First-principles data

Ca₃Pd₇Si₄ (calcium palladium silicide) (space group C2/m)
functional: r2SCAN meta-GGA
states at the Fermi level per eV per atom of its element (Ca 3d): 0.30
states at the Fermi level per eV per atom of its element (Pd 4d): 0.24
states at the Fermi level per eV per atom of its element (Si 3p): 0.63

SrAl (space group Pmmn)
functional: r2SCAN meta-GGA
states at the Fermi level per eV per atom of its element (Sr 4d): 0.46
states at the Fermi level per eV per atom of its element (Al 3p): 0.26

ordered ScGa₀.₂Al₀.₈ (space group P4/mmm)
functional: r2SCAN meta-GGA
states at the Fermi level per eV per atom of its element (Sc 3d): 0.58
states at the Fermi level per eV per atom of its element (Ga 4s): 0.040
states at the Fermi level per eV per atom of its element (Ga 4p): 0.12
states at the Fermi level per eV per atom of its element (Al 3p): 0.11

CaAgAu2 (space group Pmmn)
functional: r2SCAN meta-GGA
states at the Fermi level per eV per atom of its element (Ca 3d): 0.33
states at the Fermi level per eV per atom of its element (Ag 4d): 0.029
states at the Fermi level per eV per atom of its element (Au 5d): 0.049

Sc3Rh5Pd2P2 (space group I4/mmm)
functional: r2SCAN meta-GGA
states at the Fermi level per eV per atom of its element (Sc 3d): 0.48
states at the Fermi level per eV per atom of its element (Rh 4d): 0.51
states at the Fermi level per eV per atom of its element (Pd 4d): 0.15
states at the Fermi level per eV per atom of its element (P 3p): 0.27

Ti₃Cu₄Si₄ (titanium copper silicide) (space group Immm)
functional: r2SCAN meta-GGA
states at the Fermi level per eV per atom of its element (Ti 3d): 1.12
states at the Fermi level per eV per atom of its element (Cu 3d): 0.084
states at the Fermi level per eV per atom of its element (Si 3p): 0.12

Er₂FeSi₂ (erbium iron silicide) (space group C2/m)
functional: r2SCAN meta-GGA
states at the Fermi level per eV per atom of its element (Er 5d): 0.44
states at the Fermi level per eV per atom of its element (Fe 3d): 0.58
states at the Fermi level per eV per atom of its element (Si 3p): 0.11

Mg3Ir2Ga9 (space group Immm)
functional: r2SCAN meta-GGA
states at the Fermi level per eV per atom of its element (Ir 5d): 0.38
states at the Fermi level per eV per atom of its element (Ga 4s): 0.038
states at the Fermi level per eV per atom of its element (Ga 4p): 0.21

AuGaTe2 (space group Pna21)
functional: r2SCAN+rVV10
states at the Fermi level per eV per atom of its element (Au 5d): 0.001
states at the Fermi level per eV per atom of its element (Ga 4s): 0.00
states at the Fermi level per eV per atom of its element (Ga 4p): 0.00
states at the Fermi level per eV per atom of its element (Te 5s): 0.00
states at the Fermi level per eV per atom of its element (Te 5p): 0.002

Eu₅Ta₄O₁₅ (europium tantalum oxide) (space group P3̄m1)
functional: r2SCAN meta-GGA
states at the Fermi level per eV per atom of its element (Eu 5d): 0.006
states at the Fermi level per eV per atom of its element (Eu 4f): 1.06
states at the Fermi level per eV per atom of its element (Ta 5d): 0.013
states at the Fermi level per eV per atom of its element (O 2p): 0.004

intermetallic Ti₅Pt₄Au (space group P4/mmm)
functional: r2SCAN meta-GGA
states at the Fermi level per eV per atom of its element (Ti 3d): 0.89
states at the Fermi level per eV per atom of its element (Pt 5d): 0.23
states at the Fermi level per eV per atom of its element (Au 5d): 0.16

CrMn2Rh (space group P4/mmm)
functional: r2SCAN meta-GGA
states at the Fermi level per eV per atom of its element (Cr 3d): 0.33
states at the Fermi level per eV per atom of its element (Mn 3d): 0.12
states at the Fermi level per eV per atom of its element (Rh 4d): 0.19

intermetallic SrAg₆Ga₄ (space group P6̄m2)
functional: r2SCAN meta-GGA
states at the Fermi level per eV per atom of its element (Sr 4d): 0.64
states at the Fermi level per eV per atom of its element (Ag 4d): 0.071
states at the Fermi level per eV per atom of its element (Ga 4s): 0.061
states at the Fermi level per eV per atom of its element (Ga 4p): 0.51

Sc₃RhC₄ (scandium rhodium carbide) (space group Immm)
functional: r2SCAN meta-GGA
states at the Fermi level per eV per atom of its element (Sc 3d): 0.34
states at the Fermi level per eV per atom of its element (Rh 4d): 0.40
states at the Fermi level per eV per atom of its element (C 2p): 0.22

intermetallic Ni₃RhIr₂ (space group Fddd)
functional: r2SCAN meta-GGA
states at the Fermi level per eV per atom of its element (Ni 3d): 1.10
states at the Fermi level per eV per atom of its element (Rh 4d): 1.18
states at the Fermi level per eV per atom of its element (Ir 5d): 1.01

Rb2UTe4 (space group I4/mmm)
functional: r2SCAN+rVV10
states at the Fermi level per eV per atom of its element (U 6d): 0.019
states at the Fermi level per eV per atom of its element (U 5f): 1.08
states at the Fermi level per eV per atom of its element (Te 5s): 0.001
states at the Fermi level per eV per atom of its element (Te 5p): 0.14